{"formula": "tetragonal Ti2PdPt", "sg": "P4/mmm", "xc": "r2SCAN", "elastic modulus c11 [GPa]": 240, "elastic modulus c12 [GPa]": 165, "elastic modulus c13 [GPa]": 145, "elastic modulus c33 [GPa]": 301, "elastic modulus c44 [GPa]": 95.3, "elastic modulus c66 [GPa]": 126}